Calculated properties

CrB-type VB
functional: phonons alone in r2SCAN, at 300 K
conduction-electron mean free path at 300 K calculated with r2SCAN plus any correction for spin-orbit interaction: 14.6 nm
electron-phonon resistivity ρe-ph at T = 300 K: 10.06 uOhm cm
experiment: resistivity 35 μΩ cm (293 K)

Zr2NiGa3 (space group Cm)
functional: phonons alone in r2SCAN, at 300 K
conduction-electron mean free path at 300 K calculated with r2SCAN plus any correction for spin-orbit interaction: 4.8 nm
ρph(300 K) from r2SCAN with any SOC correction: 41.43 uOhm cm

Ac2PtSe (space group R-3m)
functional: the Boltzmann equation for a metal (on r2SCAN's electron-phonon coupling, with PBEsol's spin-orbit correction)
conduction-electron mean free path at 300 K calculated with r2SCAN plus any correction for spin-orbit interaction: 12.6 nm
electron-phonon resistivity ρe-ph at T = 300 K: 53.74 uOhm cm
r2SCAN resistivity of a square wire of width 8 nm at 300 K, including any spin-orbit correction: 87.8 uOhm cm
Drude relaxation time at 300 K (r2SCAN, with any spin-orbit correction): 29.8 fs
ρ_max/ρ_min over directions (r2SCAN, SOC-corrected where applicable): 4.14
ρph(300 K) along the best-conducting direction (r2SCAN, SOC-corrected where applicable): 40.15 uOhm cm